| Compound | Space group | Method | Result | measured |
|---|---|---|---|---|
| MgHg$_2$S$_3$ | Imm2, no. 44 | r2SCAN+rVV10 | distance to the convex hull 54 meV per atom; cohesive energy E$_c$ 2.76 eV per atom; calculated density 5.90 g cm⁻³; formation energy per atom including spin-orbit coupling -0.682 eV per atom | - |
| CsK$_2$Tl$_3$I$_6$ | C2/m, no. 12 | r2SCAN+rVV10 | distance to the convex hull 31 meV per atom; cohesive energy E$_c$ 2.73 eV per atom; calculated density 4.89 g cm⁻³; formation energy per atom including spin-orbit coupling -1.145 eV per atom | - |
| PoSeS | P2$_1$/m, no. 11 | r2SCAN+rVV10 | distance to the convex hull 0.0 meV per atom; cohesive energy E$_c$ 2.84 eV per atom; calculated density 6.36 g cm⁻³; formation energy per atom including spin-orbit coupling 0.021 eV per atom | - |
| AgMgPt$_2$O$_6$ | Cmmm, no. 65 | DFT-r2SCAN | distance to the convex hull 40 meV per atom; cohesive energy E$_c$ 4.29 eV per atom; calculated density 8.92 g cm⁻³; formation energy per atom including spin-orbit coupling -1.008 eV per atom | - |
| Ce$_7$Ir$_3$ | P6$_3$mc, no. 186 | DFT-r2SCAN | distance to the convex hull 0.0 meV per atom; cohesive energy E$_c$ 5.49 eV per atom; calculated density 9.68 g cm⁻³ | - |
| C7H6AgClO3 | C2/c | r2SCAN+rVV10 | distance to the convex hull 238 meV per atom; cohesive energy E$_c$ 4.87 eV per atom; calculated density 2.41 g cm⁻³ | - |
| Rb$_2$KIrH$_6$ | Fm$\bar{3}$m, no. 225 | DFT-r2SCAN | distance to the convex hull 0.0 meV per atom; cohesive energy E$_c$ 2.80 eV per atom; calculated density 4.34 g cm⁻³; formation energy per atom including spin-orbit coupling -0.454 eV per atom | - |
| Na$_2$AgOsCl$_8$ | P2/m, no. 10 | r2SCAN+rVV10 | distance to the convex hull 52 meV per atom; cohesive energy E$_c$ 3.18 eV per atom; calculated density 3.58 g cm⁻³; formation energy per atom including spin-orbit coupling -1.135 eV per atom | - |
| K2VO2(PO4) | P21/c | DFT-r2SCAN | distance to the convex hull 0.0 meV per atom; cohesive energy E$_c$ 5.19 eV per atom; calculated density 2.63 g cm⁻³ | - |
| RaPb2O2Te | P21/m | r2SCAN+rVV10 | distance to the convex hull 0.0 meV per atom; cohesive energy E$_c$ 4.25 eV per atom; calculated density 8.11 g cm⁻³; formation energy per atom including spin-orbit coupling -1.510 eV per atom | - |
| GaAl$_2$Sb$_3$ | Cc, no. 9 | r2SCAN+rVV10 | distance to the convex hull 3 meV per atom; cohesive energy E$_c$ 3.38 eV per atom; calculated density 4.68 g cm⁻³; formation energy per atom including spin-orbit coupling -0.223 eV per atom | - |
| Ra3TiS5 | I4/mcm | r2SCAN+rVV10 | distance to the convex hull 0.0 meV per atom; cohesive energy E$_c$ 4.97 eV per atom; calculated density 5.59 g cm⁻³; formation energy per atom including spin-orbit coupling -2.150 eV per atom | - |
| Ca6AgAl | I4/mmm | DFT-r2SCAN | distance to the convex hull 55 meV per atom; cohesive energy E$_c$ 2.49 eV per atom; calculated density 2.28 g cm⁻³ | - |
| tetragonal LaOF | P4/nmm | DFT-r2SCAN | distance to the convex hull 0.0 meV per atom; cohesive energy E$_c$ 6.71 eV per atom; calculated density 5.97 g cm⁻³ | LaOF (phase not stated): density 6.02 g/cm³ |
| PbCd6O8 | Fm-3m | DFT-r2SCAN | distance to the convex hull 27 meV per atom; cohesive energy E$_c$ 3.32 eV per atom; calculated density 8.02 g cm⁻³; formation energy per atom including spin-orbit coupling -1.173 eV per atom | - |
| ordered Y$_3$In$_{0.25}$Ga$_{1.75}$ | I4/mcm, no. 140 | DFT-r2SCAN | distance to the convex hull 0.0 meV per atom; cohesive energy E$_c$ 4.25 eV per atom; calculated density 5.41 g cm⁻³ | - |